| formula | symmetry | functional | result |
|---|---|---|---|
| Ba2LaPt | P4/nmm, No. 129 | vdW-DF3-opt2 | cell volume V (Z = 2) 342.6 Å³ |
| ScO2 | P-1 | HSE03 | cell volume V 99.11 Å³; number of formula units Z 3; volume per atom 11.01 Å³ |